First-principles data

Task: estimate the r2SCAN result for gahnite (Al2ZnO4).
Answer: cell volume V 527.5 Å³, number of formula units Z 8 and volume per atom 9.420 Å³

Task: estimate the HSE06 result for PbSbO2Br [P2_1/m].
Answer: unit cell volume 232.1 Å³ and number of formula units Z 2